Computed values

Mg2Al2S2Se3 in P-3m1 by HSE06+D3 -> theoretical band-gap energy 2.44 eV
BaF in Fddd by r²SCAN -> Ba quadrupolar asymmetry parameter ηQ 0.30, F quadrupolar asymmetry parameter ηQ 0.86
Ag(HF)(NO3) in P212121 by r²SCAN -> total magnetic moment per atom 0.00 Bohr magnetons per atom
SrSi6N8 in Imm2, electron carriers by r²SCAN with spin–orbit coupling -> Seebeck coefficient α for a doping density of 1e+18/cm³ at 900 K -688 uV/K, Seebeck coefficient α for a doping density of 1e+19/cm³ at 900 K -489 uV/K, Seebeck coefficient α for a doping density of 1e+20/cm³ at 900 K -292 uV/K, Seebeck coefficient α for a doping density of 1e+21/cm³ at 900 K -108 uV/K
W3MoTe2Se6 in P-6m2, calculated at 300 K by r²SCAN+rVV10 -> median MFP of heat-carrying phonons 130 nm, median group speed of heat-conducting phonon modes 2.5 km/s, κ-weighted median phonon relaxation time 46 ps
K3Ag3As2 in R-3m, Ag_{i} by HSE06 -> (+/0) level relative to the valence band maximum 1.61 eV, (+/0) level's depth below the conduction band minimum 0.03 eV
tetragonal LaOBr (001) covered by cubic NaBr (100), lattice match 2 by r²SCAN+rVV10 with HSE06 band edges -> valence band discontinuity ΔEv (positive if higher in the film) 0.831 eV, conduction band discontinuity ΔEc (positive if higher in the film) 1.14 eV
CaPtIn3 in Pnma by r²SCAN -> DOS at EF with SOC 0.26 per eV per atom
Hf2CuAs in P2_1/m by r²SCAN -> hafnium 5d density of states at the Fermi energy per eV per hafnium atom 0.83, copper 3d density of states at the Fermi energy per eV per copper atom 0.15, arsenic 4s density of states at the Fermi energy per eV per arsenic atom 0.009, arsenic 4p density of states at the Fermi energy per eV per arsenic atom 0.074
Sr2InNbO6 in P21/c, Sr on In's site, in the growth that favours it most by r²SCAN with HSE06 band edges (remark: further charges may be stable) -> midgap formation energy 0.45 eV
CaLaRu6B4 in Pmmm by r²SCAN -> maximum ρλ over the transport axes 23.9 ×10⁻¹⁶ Ω m²
K4GeO3(NH2)2 in P2_1/c by r²SCAN -> average K Bader charge 0.84 e, average Ge Bader charge 2.28 e, average O Bader charge -1.39 e, average N Bader charge -1.34 e, average H Bader charge 0.31 e
MgTiIrCu in F-43m by r²SCAN -> volume 14.6 Å^3/atom
TaCuAl in Amm2 by r²SCAN -> plasma frequency 2.46 eV, root mean square (RMS) electron velocity on the Fermi surface 2.90 ×10⁵ m/s, bulk resistivity × electron mean free path 26.6 ×10⁻¹⁶ Ω m², minimum unscreened plasma frequency 2.00 eV, plasma frequency along the direction where it is highest 3.15 eV, figure of merit ρλ along the optimal transport axis 17.7 ×10⁻¹⁶ Ω m²
K3MgIn3Br8 in R-3m by r²SCAN+rVV10 -> energy above hull (E_hull) 62 meV/atom, cohesive energy 3.00 eV atom⁻¹, mass per unit volume 3.43 g cm⁻³
K3Ag2Cl7 in I4/mmm by r²SCAN+rVV10 -> silver 4d density of states at the Fermi energy per eV per silver atom 0.36, chlorine 3p density of states at the Fermi energy per eV per chlorine atom 0.18